ordered InGaGeTe1.5Se1.5 in Amm2 | HISS | unit cell volume (24 atoms) 610.2 Å³
Mo2Nb3Rh in P4/mmm | r2SCAN | volume of the unit cell (6 atoms) 98.85 Å³ | volume per atom 16.48 Å³
GeNiPdSi in P2_1/m | SevenNet-0 (machine-learned potential) | volume of the conventional unit cell 115.7 Å³ | number of atoms in the cell 8
CoFe9MnPt in P4mm | PBEsol | volume of the conventional unit cell 136.7 Å³ | number of formula units Z 1
HgS in C2 | LDA | unit cell volume (12 atoms) 251.3 Å³
KLiCdO2 in P3m1 | PBEsol | volume of the conventional unit cell (5 atoms) 71.61 Å³ | volume per atom 14.32 Å³
ScPtGe in P63/mmc | r2SCAN | unit cell volume 207.6 Å³ | number of formula units Z 4 | volume per atom 17.30 Å³
ordered AlP0.5Sb0.5 in P-4m2 | PBEsol | unit cell volume 98.24 Å³ | number of atoms in the cell 4
SSeZn2 in P3m1 | PBEsol | unit cell volume 166.5 Å³ | number of formula units Z 2
Ba3CaSn2Sb4 in C2 | PBEsol | volume of the unit cell 665.1 Å³ | number of formula units Z 2 | volume per atom 33.26 Å³
CuZnAlP2 in Pmmm | MACE-MPA-0 (machine-learned potential) | conventional cell volume 92.70 Å³ | number of atoms in the cell 5
OsSiTe in Pmn2_1 | r2SCAN | unit cell volume 112.9 Å³ | number of atoms in the cell 6